SnS1.741Te0.259 (space group P-3m1), disordered solid solution by DFT-HSE06 → calculated E_gap 1.5 eV
Zr3Al3C5(0001) (P63/mmc) grown on Nb5N6(0001) (P63/mcm) by r2SCAN+rVV10 → work of separation 2.50 J/m², minimum interfacial distance 2.08 Å, contact potential difference Φ(Zr3Al3C5) − Φ(Nb5N6) 1.13 eV
NaPb2AcSe4 (space group I4/mmm) by r2SCAN+rVV10 → vibrational free energy at 50 K 16 meV/atom, vibrational free energy at 100 K 8 meV/atom, vibrational free energy at 200 K -24 meV/atom, vibrational free energy at 298 K -67 meV/atom, vibrational free energy at 600 K -245 meV/atom, vibrational free energy at 1000 K -540 meV/atom
Mg3In2Se6 (space group R3), (11-20) surface, outermost layer Se (out of Mg2Se2), subsurface Mg (out of MgSe) and In2Se3, from the bulk band edges by DFT-HSE06 → surface EA 4.3 eV
Zr3In/HfO2 interface by DFT-r2SCAN (remark: a learned potential made the glass; this method failed a lab check: effective work function on HfO₂) → effective work function 3.489 eV
Zr4PtZn3 (space group Pmm2) by DFT-r2SCAN → R at λ = 450 nm 42 %, R at λ = 550 nm 48 %, R at λ = 633 nm 52 %, R at λ = 650 nm 52 %
NiCu2Sn4 (space group C2/m), +2% strain applied along the [001] axis by DFT-r2SCAN → a-axis lattice constant 12.33 Å, cell length b 4.110 Å, c 5.470 Å, calculated density 8.225 g/cm^3, mean nearest-neighbour distance 2.591 Å, smallest first-neighbour distance of nickel 2.548 Å
PbIn2SnCl6 (space group R3) by r2SCAN+rVV10 → electron band mass 1.00 mₑ